r²SCAN+rVV10 with HSE06 band edges gives F on S's site in Rb2SrThS4 (P2/m) (site 2m at 0.26 0 0.7) (remark: further charges may be stable) a zero-phonon energy for hole capture at a centre of charge 0 of 2.87 eV, a Franck–Condon shift for hole capture at charge 0 of 0.50 eV, a mean phonon energy E$_{ph}$ for capture of a hole by the 0 charge state of 27 meV, a HR factor S, lower limit (h⁺ capture, charge state 0) of 18.4, a crossing-point barrier for nonradiative multiphonon hole capture by the center in charge state 0 of 2.80 eV and a photoluminescence peak energy for radiative recombination of a valence-band hole with the defect in charge state 0 of 2.37 eV.
r²SCAN+rVV10 with HSE06 band edges predicts that W-site Re in WMoS$_{4}$ (Amm2) has a zero-phonon energy for hole capture at a centre of charge 0 of 1.15 eV, a Franck–Condon shift for hole capture at charge 0 of 0.20 eV, a mean phonon energy E$_{ph}$ for capture of a hole by the 0 charge state of 24 meV, a HR factor S, lower limit (h⁺ capture, charge state 0) of 8.3, a crossing-point barrier for nonradiative multiphonon hole capture by the center in charge state 0 of 1.14 eV and a photoluminescence peak energy for radiative recombination of a valence-band hole with the defect in charge state 0 of 0.95 eV.
r²SCAN with HSE06 band edges predicts that O-site N in wolframite-type gallium orthotantalate (Wyckoff position 4g (0.27, 0.39, 0.42)) has a ZPL (e⁻ capture at q = 0) of 2.84 eV, a lattice reorganization energy λ (e⁻ capture, initial q = 0) of 1.31 eV, an average phonon energy for electron capture in charge state 0 of 58 meV, a Huang–Rhys factor (lower bound) for electron capture in the 0 charge state of 22.5, a classical NMP barrier (e⁻ capture, initial charge state 0) of 0.45 eV and a PL band maximum ħω_max for radiative capture of a CBM electron in charge state 0 of 1.53 eV.
r²SCAN+rVV10 with HSE06 band edges predicts that interstitial Te in SrCa3Te4 (Cmmm) has a ZPL (e⁻ capture at q = +1) of 2.08 eV, a lattice reorganization energy λ (e⁻ capture, initial q = +1) of 0.31 eV, an average phonon energy for electron capture in charge state +1 of 18 meV, a classical NMP barrier (e⁻ capture, initial charge state +1) of 2.56 eV, a PL band maximum ħω_max for radiative capture of a CBM electron in charge state +1 of 1.78 eV and a 300 K emission peak width (FWHM) for capture of a CBM electron by the +1 charge state of 0.30 eV.
r²SCAN with HSE06 band edges predicts that a vacant F site in RbHfF$_{5}$ (Cmce) (Wyckoff position 16g (0.14, 0.21, 0.29)) has a zero-phonon energy for hole capture at a centre of charge 0 of 6.88 eV, a Franck–Condon shift for hole capture at charge 0 of 2.17 eV, a mean phonon energy E$_{ph}$ for capture of a hole by the 0 charge state of 42 meV, a HR factor S, lower limit (h⁺ capture, charge state 0) of 52.2, a crossing-point barrier for nonradiative multiphonon hole capture by the center in charge state 0 of 2.55 eV and a photoluminescence peak energy for radiative recombination of a valence-band hole with the defect in charge state 0 of 4.71 eV.
r²SCAN with HSE06 band edges predicts that Ta-site vanadium in Ta$_{2}$Pt$_{3}$Se$_{8}$ (Pbam) has a zero-phonon energy for hole capture at a centre of charge -1 of 1.01 eV, a Franck–Condon shift for hole capture at charge -1 of 0.08 eV, a photoluminescence peak energy for radiative recombination of a valence-band hole with the defect in charge state -1 of 0.92 eV and a photoluminescence linewidth at 300 K for recombination of a valence-band hole with the defect in charge state -1 of 0.16 eV.
r²SCAN with HSE06 band edges predicts that O-site N in tetragonal calcium wolframate has a ZPL (e⁻ capture at q = 0) of 3.40 eV, a lattice reorganization energy λ (e⁻ capture, initial q = 0) of 1.09 eV, an average phonon energy for electron capture in charge state 0 of 69 meV, a Huang–Rhys factor (lower bound) for electron capture in the 0 charge state of 15.7, a classical NMP barrier (e⁻ capture, initial charge state 0) of 1.23 eV and a PL band maximum ħω_max for radiative capture of a CBM electron in charge state 0 of 2.32 eV.
r²SCAN+rVV10 with HSE06 band edges predicts that a Sn self-interstitial in CdI2-type stannic selenide (remark: further charges may be stable) has a ZPL (e⁻ capture at q = +4) of 0.77 eV, a lattice reorganization energy λ (e⁻ capture, initial q = +4) of 0.09 eV, an average phonon energy for electron capture in charge state +4 of 21 meV, a Huang–Rhys factor (lower bound) for electron capture in the +4 charge state of 4.1, a classical NMP barrier (e⁻ capture, initial charge state +4) of 1.36 eV and a PL band maximum ħω_max for radiative capture of a CBM electron in charge state +4 of 0.69 eV.
r²SCAN with HSE06 band edges predicts that a Si-on-Zn antisite defect in chalcopyrite zinc silicon diarsenide (I-42d) has a zero-phonon energy for hole capture at a centre of charge +1 of 1.00 eV, a Franck–Condon shift for hole capture at charge +1 of 0.31 eV, a mean phonon energy E$_{ph}$ for capture of a hole by the +1 charge state of 31 meV, a HR factor S, lower limit (h⁺ capture, charge state +1) of 10.1, a crossing-point barrier for nonradiative multiphonon hole capture by the center in charge state +1 of 0.39 eV and a photoluminescence peak energy for radiative recombination of a valence-band hole with the defect in charge state +1 of 0.69 eV.
r²SCAN with HSE06 band edges gives N on O's site in BaCO3 (Pmmn) (site 4e at 0.25 0.55 0.63) a ZPL (e⁻ capture at q = 0) of 3.65 eV, a lattice reorganization energy λ (e⁻ capture, initial q = 0) of 1.28 eV, an average phonon energy for electron capture in charge state 0 of 85 meV, a classical NMP barrier (e⁻ capture, initial charge state 0) of 1.09 eV, a PL band maximum ħω_max for radiative capture of a CBM electron in charge state 0 of 2.37 eV and a 300 K emission peak width (FWHM) for capture of a CBM electron by the 0 charge state of 0.81 eV.
r²SCAN+rVV10 with HSE06 band edges gives a vacant S site in Rb$_{2}$Hg$_{3}$S$_{4}$ (Ibam) a ZPL (e⁻ capture at q = +2) of 1.42 eV and a classical NMP barrier (e⁻ capture, initial charge state +2) of 0.00 eV.
r²SCAN with HSE06 band edges predicts that S vacancy in Y3CuSiS7 (P63) (site 6c at 0.11 0.58 0.74) (remark: further charges may be stable) has a zero-phonon energy for hole capture at a centre of charge +1 of 1.62 eV, a Franck–Condon shift for hole capture at charge +1 of 1.51 eV, a mean phonon energy E$_{ph}$ for capture of a hole by the +1 charge state of 15 meV, a HR factor S, lower limit (h⁺ capture, charge state +1) of 97.5 and a crossing-point barrier for nonradiative multiphonon hole capture by the center in charge state +1 of 0.00 eV.